- tetragonal Ce1 Cu1 O1 Se1 [P4/nmm, tetragonal]: r2SCAN conventional cell volume (8 atoms) 141.6 Å³
- trigonal Ag2 Ga2 La1 Sr1 [P-3m1, trigonal]: MS-PBEl conventional cell volume 153.4 Å³, number of formula units Z 1
- trigonal Cu2 Pb1 S4 Si1 [P3_221, trigonal]: r2SCAN conventional cell volume 480.5 Å³, number of atoms in the cell 24
- trigonal Cl6 Co1 Ni1 [P-31m, trigonal]: rev-vdW-DF2 conventional cell volume (8 atoms) 169.1 Å³
- orthorhombic Al2 Co2 La5 [Pbam, orthorhombic]: r2SCAN conventional cell volume (18 atoms) 459.9 Å³
- orthorhombic Cl3 Dy2 O3 Tb1 [Cmme, orthorhombic]: PBE conventional cell volume (36 atoms) 620.6 Å³
- orthorhombic Ba3 P4 S16 Tb2 [Pbcn, orthorhombic]: optB88-vdW conventional cell volume (Z = 4) 2497 Å³
- orthorhombic Co1 La1 Ni1 [Imma, orthorhombic]: PET-OMat-S (machine-learned potential) conventional cell volume 228.7 Å³, number of formula units Z 4
- Al5As4Sb [R3m]: r2SCAN conventional cell volume (hexagonal axes) 723.8 Å³, number of formula units Z 3, volume per atom 24.13 Å³
- tetragonal Co2 Ga1 Ti3 [P4/mmm, tetragonal]: HSE06 conventional cell volume (6 atoms) 82.33 Å³
- rocksalt magnesium monoxide: r2SCAN+rVV10 conventional cell volume (8 atoms) 73.36 Å³, volume per atom 9.170 Å³
- rhombohedral Ga1 Ru1 Sr2 [R3m, rhombohedral]: OFR2 conventional cell volume (hexagonal axes) 383.7 Å³, number of atoms in the cell 12